DFT results

| formula | space group | system | functional | surface energy [J/m2] |
|---|---|---|---|---|
| Y2NiIr | P21/m | (101) surface, no spin | r2SCAN | 1.3 |